{"formula": "La₄CuIn", "sg": "C2/c, no. 15", "xc": "r2SCAN", "unscreened free-carrier plasma energy ħω_p [eV]": 2.27, "lowest of the three principal unscreened plasma energies [eV]": 1.77, "lowest plasmon energy [eV]": 11.36, "−ε′/ε″ (633 nm)": 0.48, "solar absorptance αs (opaque) [%]": 34, "visible light transmittance of a 10 nm film [%]": 24}
{"formula": "LaNiCuSi₂", "case": "(100) thin film, ca. 8 Å thick, in the ordered crystal's own setting, outermost Cu sites occupied by Au", "xc": "SOGGA", "work function [eV]": 4.0}
{"formula": "Zr₂CoRh", "sg": "Pmc2₁, no. 26", "xc": "r2SCAN", "DOS at EF [per eV per atom]": 0.47}
{"formula": "Cu₂CdPbS₂Se₂", "sg": "C2, no. 5", "xc": "r2SCAN", "frequency of the lowest Γ-point optical mode (negative values denote imaginary frequencies) [1/cm]": 54.03}
{"formula": "Pd₅AlGe", "sg": "P4/mmm, no. 123", "xc": "MACE-MPA-0 (machine-learned potential)", "atomic volume [Å³ per atom]": 16}
{"formula": "BiGaO3", "sg": "Cm", "xc": "r2SCAN", "nearest-neighbour bond length d(Ga–O) [Å]": 1.82, "nearest-neighbour bond length d(Bi–O) [Å]": 2.22}
{"formula": "AgGaGeS₄", "sg": "I4̄, no. 82", "case": "gallium on the silver site (Ga(Ag))", "xc": "r2SCAN with HSE06 band edges", "remark": "further charges may be stable", "full width at half maximum of the emission band at 300 K for hole capture at charge +1 [eV]": 0.49}
{"formula": "ZrSi", "sg": "Fm-3m", "xc": "MS2", "E_f [eV atom⁻¹]": -0.6, "experiment": "ZrSi (phase not stated): formation enthalpy -155 kJ/mol (298 K)"}
{"formula": "SAsF₃", "sg": "Pnma, no. 62", "xc": "HSE06+D3(BJ)", "theoretical minimum direct band gap [eV]": 3.622}
{"formula": "Zn₂Al₂S₂Se₃", "sg": "P3̄m1, no. 164", "xc": "HSE06+D3(BJ)", "theoretical minimum direct band gap [eV]": 1.742, "directional harmonic mean hole mass ⟨1/mh*⟩⁻¹ [m_0]": 0.501}
{"formula": "Ba3Bi4", "sg": "Cmcm", "xc": "r2SCAN+rVV10", "λ at the reflectance dip [nm]": 520, "R_min at the reflectivity dip [%]": 44}
{"formula": "Pd3Sn on AlP(110)", "xc": "r2SCAN with HSE06 band edges", "remark": "this method failed its lab check", "ΦBn [eV]": 0.74, "ΦBp [eV]": 1.52}